| compound | space group | method | result |
|---|---|---|---|
| FeGe₂IrY | I4̄m2, #119 | r2SCAN | yttrium electric field gradient (V_zz) -3.16 ×10²¹ V/m²; asymmetry parameter η of the Y EFG tensor 0.69; iron electric field gradient (V_zz) -1.15 ×10²¹ V/m²; germanium electric field gradient (V_zz) 6.14 ×10²¹ V/m²; asymmetry parameter η of the Ge EFG tensor 0.35 |
| CuGa₄Y₅ | P4/mmm, #123 | r2SCAN | copper electric field gradient (V_zz) 0.27 ×10²¹ V/m²; asymmetry parameter η of the Cu EFG tensor 0.00; abs(C_Q) for Cu 1.42 MHz; highest zero-field quadrupole resonance frequency of the Cu nuclei 0.710 MHz |
| Al₂Ni₂Si | P3̄m1, #164 | r2SCAN | nickel electric field gradient (V_zz) -0.07 ×10²¹ V/m²; asymmetry parameter η of the Ni EFG tensor 0.00; abs(C_Q) for Ni 0.259 MHz; highest zero-field quadrupole resonance frequency of the Ni nuclei 0.129 MHz; aluminum electric field gradient (V_zz) -1.70 ×10²¹ V/m²; asymmetry parameter η of the Al EFG tensor 0.00 |
| Ge₃MnNi₁₂ | P4/mmm, #123 | r2SCAN | manganese electric field gradient (V_zz) 0.42 ×10²¹ V/m²; asymmetry parameter η of the Mn EFG tensor 0.00; abs(C_Q) for Mn 3.31 MHz; highest zero-field quadrupole resonance frequency of the Mn nuclei 0.994 MHz |
| GeIr₃Sr₂ | R3̄m, #166 | r2SCAN | strontium electric field gradient (V_zz) -0.36 ×10²¹ V/m²; asymmetry parameter η of the Sr EFG tensor 0.00; abs(C_Q) for Sr 2.63 MHz; highest zero-field quadrupole resonance frequency of the Sr nuclei 0.439 MHz; germanium electric field gradient (V_zz) -2.77 ×10²¹ V/m²; asymmetry parameter η of the Ge EFG tensor 0.00 |
| CoSn4 | Fdd2 | r2SCAN | cobalt electric field gradient (V_zz) -1.76 ×10²¹ V/m²; asymmetry parameter η of the Co EFG tensor 0.94; abs(C_Q) for Co 17.9 MHz; highest zero-field quadrupole resonance frequency of the Co nuclei 3.47 MHz |
| EuAs2O6 | P-31m | r2SCAN | europium electric field gradient (V_zz) -16.4 ×10²¹ V/m²; asymmetry parameter η of the Eu EFG tensor 0.00; abs(C_Q) for Eu 359 MHz; highest zero-field quadrupole resonance frequency of the Eu nuclei 108 MHz; arsenic electric field gradient (V_zz) 1.05 ×10²¹ V/m²; asymmetry parameter η of the As EFG tensor 0.00 |
| Ba₃Pt₂Sr₂ | C2/m, #12 | r2SCAN | strontium electric field gradient (V_zz) 3.73 ×10²¹ V/m²; asymmetry parameter η of the Sr EFG tensor 0.41; abs(C_Q) for Sr 27.5 MHz; highest zero-field quadrupole resonance frequency of the Sr nuclei 4.52 MHz |
| Au₉Ge₂Sr₃ | Pnnm, #58 | r2SCAN | germanium electric field gradient (V_zz) 4.12 ×10²¹ V/m²; asymmetry parameter η of the Ge EFG tensor 0.18; abs(C_Q) for Ge 19.5 MHz; highest zero-field quadrupole resonance frequency of the Ge nuclei 3.24 MHz |
| CoMg₂Si₂ | C2/m, #12 | r2SCAN | cobalt electric field gradient (V_zz) -5.17 ×10²¹ V/m²; asymmetry parameter η of the Co EFG tensor 0.26; abs(C_Q) for Co 52.5 MHz; highest zero-field quadrupole resonance frequency of the Co nuclei 11.2 MHz |
| HfPd₆Te | P4/mmm, #123 | r2SCAN | hafnium electric field gradient (V_zz) 1.97 ×10²¹ V/m²; asymmetry parameter η of the Hf EFG tensor 0.00; abs(C_Q) for Hf 161 MHz; highest zero-field quadrupole resonance frequency of the Hf nuclei 34.4 MHz; tellurium electric field gradient (V_zz) 6.74 ×10²¹ V/m²; asymmetry parameter η of the Te EFG tensor 0.00 |
| Au₇In₂Sr₂ | C2/m, #12 | r2SCAN | strontium electric field gradient (V_zz) 6.78 ×10²¹ V/m²; asymmetry parameter η of the Sr EFG tensor 0.25; abs(C_Q) for Sr 50.0 MHz; highest zero-field quadrupole resonance frequency of the Sr nuclei 8.29 MHz; indium electric field gradient (V_zz) 17.8 ×10²¹ V/m²; asymmetry parameter η of the In EFG tensor 0.15 |
| AcCs₂Np₂O₇ | P2₁, #4 | r2SCAN+U | actinium electric field gradient (V_zz) 30.5 ×10²¹ V/m²; asymmetry parameter η of the Ac EFG tensor 0.22 |
| Bi₂Hf₂Ni₄Sb₂Zr | I4̄2m, #121 | r2SCAN | bismuth electric field gradient (V_zz) 21.6 ×10²¹ V/m²; asymmetry parameter η of the Bi EFG tensor 0.37; abs(C_Q) for Bi 220 MHz; highest zero-field quadrupole resonance frequency of the Bi nuclei 36.3 MHz; antimony electric field gradient (V_zz) -7.25 ×10²¹ V/m²; asymmetry parameter η of the Sb EFG tensor 0.06 |
| Fe₂Mo Laves phase | P6₃/mmc, #194 | r2SCAN | molybdenum electric field gradient (V_zz) -0.94 ×10²¹ V/m²; asymmetry parameter η of the Mo EFG tensor 0.00; abs(C_Q) for Mo 0.497 MHz; highest zero-field quadrupole resonance frequency of the Mo nuclei 0.149 MHz |
| antiperovskite Mn₃NNi | Pm3̄m, #221 | r2SCAN | manganese electric field gradient (V_zz) -7.19 ×10²¹ V/m²; asymmetry parameter η of the Mn EFG tensor 0.19; abs(C_Q) for Mn 57.3 MHz; highest zero-field quadrupole resonance frequency of the Mn nuclei 17.1 MHz; nickel electric field gradient (V_zz) -0.89 ×10²¹ V/m²; asymmetry parameter η of the Ni EFG tensor 0.00 |
| Cs2PbZr3O8 | R3m | r2SCAN | lead electric field gradient (V_zz) -20.0 ×10²¹ V/m²; asymmetry parameter η of the Pb EFG tensor 0.00; zirconium electric field gradient (V_zz) 11.4 ×10²¹ V/m²; asymmetry parameter η of the Zr EFG tensor 0.39; abs(C_Q) for Zr 48.4 MHz; highest zero-field quadrupole resonance frequency of the Zr nuclei 14.1 MHz |
| AgCa₂Cu | P2₁/m, #11 | r2SCAN | copper electric field gradient (V_zz) 2.63 ×10²¹ V/m²; asymmetry parameter η of the Cu EFG tensor 0.93; abs(C_Q) for Cu 14.0 MHz; highest zero-field quadrupole resonance frequency of the Cu nuclei 7.96 MHz; silver electric field gradient (V_zz) -5.28 ×10²¹ V/m²; asymmetry parameter η of the Ag EFG tensor 0.99 |
| In₂SrZn₂ | I4/mmm, #139 | r2SCAN | strontium electric field gradient (V_zz) 1.96 ×10²¹ V/m²; asymmetry parameter η of the Sr EFG tensor 0.00; abs(C_Q) for Sr 14.4 MHz; highest zero-field quadrupole resonance frequency of the Sr nuclei 2.40 MHz; zinc electric field gradient (V_zz) -2.14 ×10²¹ V/m²; asymmetry parameter η of the Zn EFG tensor 0.00 |
| Br₆GaRbTh | P3̄1c, #163 | r2SCAN+rVV10 | bromine electric field gradient (V_zz) -6.53 ×10²¹ V/m²; asymmetry parameter η of the Br EFG tensor 0.63; abs(C_Q) for Br 48.8 MHz; highest zero-field quadrupole resonance frequency of the Br nuclei 26.0 MHz |
| BiGaSnSr₂ | Pmmn, #59 | r2SCAN+rVV10 | strontium electric field gradient (V_zz) 1.49 ×10²¹ V/m²; asymmetry parameter η of the Sr EFG tensor 0.66; abs(C_Q) for Sr 11.0 MHz; highest zero-field quadrupole resonance frequency of the Sr nuclei 1.77 MHz; gallium electric field gradient (V_zz) 10.6 ×10²¹ V/m²; asymmetry parameter η of the Ga EFG tensor 0.35 |
| I₆In₃Na₂Rb | C2/m, #12 | r2SCAN+rVV10 | rubidium electric field gradient (V_zz) 2.94 ×10²¹ V/m²; asymmetry parameter η of the Rb EFG tensor 0.70; abs(C_Q) for Rb 9.49 MHz; highest zero-field quadrupole resonance frequency of the Rb nuclei 5.12 MHz; sodium electric field gradient (V_zz) -0.42 ×10²¹ V/m²; asymmetry parameter η of the Na EFG tensor 0.18 |
| Fe5NiPt2 | Pbam | r2SCAN | nickel electric field gradient (V_zz) -1.69 ×10²¹ V/m²; abs(C_Q) for Ni 6.64 MHz; highest zero-field quadrupole resonance frequency of the Ni nuclei 3.32 MHz |
| BiInMnO₆ | P3̄1c, #163 | r2SCAN+U | bismuth electric field gradient (V_zz) 17.5 ×10²¹ V/m²; asymmetry parameter η of the Bi EFG tensor 0.02; abs(C_Q) for Bi 178 MHz; highest zero-field quadrupole resonance frequency of the Bi nuclei 29.7 MHz; manganese electric field gradient (V_zz) -0.16 ×10²¹ V/m²; asymmetry parameter η of the Mn EFG tensor 0.26 |
| Pt₉SbTi₂ | P4/mmm, #123 | r2SCAN | titanium electric field gradient (V_zz) -0.37 ×10²¹ V/m²; asymmetry parameter η of the Ti EFG tensor 0.00; abs(C_Q) for Ti 2.22 MHz; highest zero-field quadrupole resonance frequency of the Ti nuclei 0.475 MHz; antimony electric field gradient (V_zz) 3.87 ×10²¹ V/m²; asymmetry parameter η of the Sb EFG tensor 0.00 |
| RuYZn₂ | P2₁/m, #11 | r2SCAN | zinc electric field gradient (V_zz) 3.69 ×10²¹ V/m²; asymmetry parameter η of the Zn EFG tensor 0.82; abs(C_Q) for Zn 10.9 MHz; highest zero-field quadrupole resonance frequency of the Zn nuclei 2.97 MHz |
| Br₆SrTiTl | Cc, #9 | r2SCAN+U+rVV10 | titanium electric field gradient (V_zz) 8.13 ×10²¹ V/m²; asymmetry parameter η of the Ti EFG tensor 0.12; abs(C_Q) for Ti 48.6 MHz; highest zero-field quadrupole resonance frequency of the Ti nuclei 10.4 MHz |
| Cu₂Te₃Zr | C2/m, #12 | r2SCAN+rVV10 | zirconium electric field gradient (V_zz) -4.81 ×10²¹ V/m²; asymmetry parameter η of the Zr EFG tensor 0.10; abs(C_Q) for Zr 20.5 MHz; highest zero-field quadrupole resonance frequency of the Zr nuclei 6.13 MHz |
| BiAlO3 | P21/c | r2SCAN | bismuth electric field gradient (V_zz) -37.5 ×10²¹ V/m²; asymmetry parameter η of the Bi EFG tensor 0.53; abs(C_Q) for Bi 383 MHz; highest zero-field quadrupole resonance frequency of the Bi nuclei 62.3 MHz; aluminum electric field gradient (V_zz) 2.31 ×10²¹ V/m²; asymmetry parameter η of the Al EFG tensor 0.33 |
| Al₅Ca₂Pd₃ | Ibam, #72 | r2SCAN | calcium electric field gradient (V_zz) 1.52 ×10²¹ V/m²; asymmetry parameter η of the Ca EFG tensor 0.14; abs(C_Q) for Ca 1.50 MHz; highest zero-field quadrupole resonance frequency of the Ca nuclei 0.321 MHz |
| Cu₅Ga₇Mg | Imm2, #44 | r2SCAN | magnesium electric field gradient (V_zz) 0.08 ×10²¹ V/m²; asymmetry parameter η of the Mg EFG tensor 0.09; abs(C_Q) for Mg 0.380 MHz; highest zero-field quadrupole resonance frequency of the Mg nuclei 0.114 MHz |
| Ni4AuGa | C2/m | r2SCAN | gallium electric field gradient (V_zz) 2.93 ×10²¹ V/m²; asymmetry parameter η of the Ga EFG tensor 0.84; abs(C_Q) for Ga 12.1 MHz; highest zero-field quadrupole resonance frequency of the Ga nuclei 6.74 MHz |